Simulation summary

DFT-r2SCAN gives Ca₉O₂F₁₄ in P3̄ (at a temperature of 300 K) a lattice component of thermal conductivity (κ_l) of 2.8 W m-1 K-1, a lattice thermal conductivity κ_pure of isotopically pure material of 2.8 W m-1 K-1, a lattice thermal conductivity at a grain size of 100 nm of 2.3 W m-1 K-1, a lattice thermal diffusivity α_L of 1.1 mm²/s, an isochoric volumetric heat capacity of 2.47 MJ/(m³ K) and a heat-capacity-weighted anharmonic phonon linewidth as a percentage of frequency of 3.7.
r2SCAN+rVV10 with HSE06 band edges gives ilmenite-type CaSnO₃(0001) grown on GeSb₂Te₄(0001) a valence band lineup (CaSnO₃ measured from GeSb₂Te₄) of -1.93 eV and a conduction band lineup (CaSnO₃ measured from GeSb₂Te₄) of 2.64 eV.
DFT-r2SCAN predicts that Sc₂NiPt₉ in P4/mmm has an average net Bader charge per Sc atom of 1.71 e, an average net Bader charge per Ni atom of 0.60 e and an average net Bader charge per Pt atom of -0.45 e.
DFT-r2SCAN predicts that Ca₈P₂N₃ in C2/m has a C44 of 27.9 GPa, a C55 of 34.9 GPa, a C66 of 11.4 GPa, a C15 of 6.7 GPa, a C25 of -1.8 GPa and a C35 of -2.5 GPa.
DFT-r2SCAN predicts that UAu₂Si₂ in P4/nmm has a plasma frequency of 3.35 eV, an rms electron group velocity at E_F of 4.24 ×10⁵ m/s, a bulk resistivity × electron mean free path of 21.0 ×10⁻¹⁶ Ω m², a minimum unscreened plasma frequency of 2.89 eV and a figure of merit ρλ along the optimal transport axis of 18.6 ×10⁻¹⁶ Ω m².
DFT-r2SCAN gives Fe₂SbSe₃ in Pm a density of states at the Fermi energy including spin-orbit interaction of 0.56 per eV per atom.
DFT-r2SCAN predicts that osmium-189 Mössbauer spectra of FrOs₂O₆ in Fd3̄m has an Os Mössbauer isomer shift with respect to the ¹⁸⁹Ir source of -0.33 mm/s.
r2SCANh predicts that MgLiCuGeSTe₃ in P1 has a strong-absorption onset (α = 10 μm⁻¹) of 2.026 eV, a reflectivity R(λ = 589 nm) of 30.97 %, a n at 589 nm of 3.389, an extinction coefficient at 589 nm of 0.611, a n at 193 nm of 2.348 and an extinction coefficient at 193 nm of 1.893.
r2SCAN+U predicts that Sr₃CoTi₂O₉ in P3̄m1 has a maximum sphere-projected spin moment of 0.98 μB.
DFT-r2SCAN predicts that the (010) surface plane of PtHg in C2/m has an electron work function of 4.84 eV.
DFT-HSE06 gives WRhPt in Imm2 a cell volume per atom of 14.6 Å³ per atom.
r2SCAN+U predicts that Y₅V₂O₁₂ in P1̄ has a maximum atomic magnetic moment μ_max of 0.40 μB, a net magnetization of 0.00 T and a ferromagnetic stabilization energy relative to the lowest competing magnetic order of -4 meV per magnetic atom.
r2SCAN+rVV10 gives P4/mmm TiAlN2(001) [rock salt (100)] on P63mc InN(11-20) (remark: this method failed a lab check: work of separation) a W_sep of 2.66 J/m^2.
sX-LDA gives Ba₂ZnO₃ in P3̄m1 a theoretical minimum vertical band gap of 3.344 eV and a harmonic mean of the directional hole effective masses of 0.879 m_0.
SCAN gives Nb₂SiB in P6₃/mmc an electronic density of states near the Fermi level (within about 0.4 eV) of 0.410 states/eV per atom.
DFT-r2SCAN gives NaSrAsO₄ in Pnma a Sr NQCC (absolute value) of 56.4 MHz, a highest-frequency Sr NQR line of 9.40 MHz, a V_zz at the As nucleus of -3.34 ×10²¹ V/m², an EFG asymmetry (As) of 0.80, an As NQCC (absolute value) of 25.1 MHz and a highest-frequency As NQR line of 13.8 MHz.